Simulation summary

Calculations on a nanosheet of monoclinic Pt₃SeS₅ in Cm (layer number N = 1) with r2SCAN+D3(BJ) yield a cleaving energy of 0.4 J/m2.
With r²SCAN, we obtain for Mg in dilute solid solution in cubic Nb₃Cr₃N in Fd3̄m (remark: it replaces Nb; with a chemical potential of 0.0 eV for the replaced atom) an E_sol relative to the pure solute element of 1.15 eV.
With r²SCAN, we obtain for Ca2Mg6Sn3 in P-62m a colour parameter L* of 79, a color coordinate a* of 0.00, a CIELAB b* of -6 and a CIELAB chroma C* of 6.
Calculations on Be on B's site in KCa4(BO3)3 in Ama2 (site 4b at 0.25 0.33 0.82) with r2SCAN with HSE06 band edges yield a no. of unpaired e⁻ (charge +1) of 0.00, a no. of unpaired e⁻ (charge 0) of 1 and a no. of unpaired e⁻ (charge -1) of 0.00.
Calculations on N on O's site in 2H-BaNiO3 in P63/mmc with r2SCAN with HSE06 band edges yield a zero-phonon line for hole capture in charge state -1 of 2.55 eV, a Franck–Condon shift for hole capture at charge -1 of 0.55 eV, a ⟨ħω⟩ (h⁺ capture, initial q = -1) of 46 meV, a lower bound on the Huang–Rhys factor S for hole capture in charge state -1 of 11.9, a classical barrier for nonradiative hole capture in charge state -1 of 1.83 eV and an emission maximum assuming radiative hole capture by a center of charge -1 of 2.00 eV.
With r²SCAN, we obtain for hexagonal Nd₅Co₁₉B₆ in P6/mmm a formation energy per atom of -0.2 eV atom⁻¹.
With HSE, we obtain for orthorhombic KY₂MnO₅ in Immm a calculated band gap of 2.3 eV.
With DFT-LDA, we obtain for SbNO in I212121 (-4.5% uniaxial strain along [001], other dimensions held) an electron band mass of 0.39 m₀.